Computed values

Within HSE06, Pb5CdS6 (C2/m) is found to have an energy of formation of -0.6 eV/atom.

Within r2SCAN+rVV10, the cubic ZrIr3 (111)/hexagonal molybdenum ditelluride (0001) interface (remark: this method failed a lab check: work of separation) is found to have a work of separation of 1.43 J/m².

Within HSE06, Te on Ga's site in amorphous InGaZnO4 (remark: this method failed its lab check; a learned potential made the glass; only 3 of 6 sites gave a value; often metastable) is found to have a standard deviation over sites of the transition level above valence band (+1/0) of 0.08 eV.

Within r2SCAN+rVV10, TiTeS (P21/m) is found to have an electrons per atom (filled shells, S 3p) of 4.6 and a band centre from the Fermi level (filled shells, S 3p) of -3.77 eV.

Within r²SCAN, FrRb2PtO4 (Immm) is found to have a Neel temperature of 13 K, a mean field temperature of 40 K and a Curie Weiss temperature of -39 K.

sulvanite Cu3NbTe4 (P-43m) was studied in HSE06, where its electronic permittivity equals 8.42, its refractive index equals 2.90, its birefringence equals 0.000, its reflectance below the gap equals 0.238 and its electronic polarisability equals 35.0 Å³ per formula unit.

CaMg14CoO16 (P4/mmm) (at 600 K) was studied in r2SCAN+U, where its frequency below which heat is carried in 100 nm grains (50%) equals 135 cm-1 and its frequency below which heat is carried in 100 nm grains (90%) equals 353 cm-1.

IrAuSn2 (P-3m1) was studied in r²SCAN, where its superconducting temperature at other mu star (0.10) equals 1.0 K and its superconducting temperature at other mu star (0.16) equals 0.29 K.